First-principles data

| formula | symmetry | method | unit cell volume [Å³] | number of atoms in the cell |
|---|---|---|---|---|
| CdZnTe2 | Pmm2 | r²SCAN | 127.1 | 4 |